Compound	Symmetry	Functional	Deformation potential constant E<sub>1</sub> for electrons [eV]
Ga<sub>2</sub>CuAsTe<sub>2</sub>	I-4m2	strained cells' levels (r2SCAN, without spin-orbit coupling)	6.9